Calculated properties

Within BLYP, SrZn2Ge2 in I4/mmm, No. 139 is found to have a unit cell volume (10 atoms) of 227.7 Å³ and a volume per atom of 22.77 Å³.

Within PET-OMat-S (machine-learned potential), CoPtBr6 in R-3, No. 148 is found to have a unit cell volume (hexagonal axes, Z = 3) of 622.4 Å³.

Ba3Ag2Au2In2 in Cm was studied in DFT (r2SCAN), where its unit cell volume equals 538.2 Å³, its number of atoms in the cell equals 18 and its volume per atom equals 29.90 Å³.

Within DFT-PBEsol, Ga3Al4NAs6 in R3m, No. 160 is found to have a unit cell volume (hexagonal axes) of 881.4 Å³ and a number of atoms in the cell of 42.

Within PET-OMAD-S (machine-learned potential), Cd4Zn2S3Te3 in Cm is found to have a unit cell volume (24 atoms) of 648.5 Å³.

ZrTa3Si4Te4 in I4mm, No. 107 was studied in r2SCAN+rVV10, where its unit cell volume (Z = 2) equals 513.8 Å³ and its volume per atom equals 21.41 Å³.

K2ScRuO6 in Amm2, No. 38 was studied in DFT (r2SCAN), where its unit cell volume (Z = 2) equals 309.4 Å³ and its volume per atom equals 15.47 Å³.

NbAu in Pmma, No. 51 was studied in OFR2, where its unit cell volume equals 67.92 Å³ and its number of atoms in the cell equals 4.

Within hybrid DFT (HSE06), MnCuZn6 in P4/mmm, No. 123 is found to have a unit cell volume of 115.3 Å³ and a number of formula units Z of 1.

Within hybrid DFT (HSE06), TiNiGe in P-6m2, No. 187 is found to have a unit cell volume of 40.66 Å³ and a number of atoms in the cell of 3.

Within hybrid DFT (HSE06), WAl in P6_3/mmc, No. 194 is found to have a unit cell volume of 61.42 Å³ and a number of formula units Z of 2.

Within DFT (r2SCAN), NbSiO4 in P1, No. 1 is found to have a unit cell volume (72 atoms) of 988.6 Å³.